formula & space group & theory & density of states within about 0.4 eV of the Fermi level [states/eV per atom] \\
\hline
tetragonal Hf$_3$Te$_2$ & I4/mmm, tetragonal & rVV10 & 0.622 \\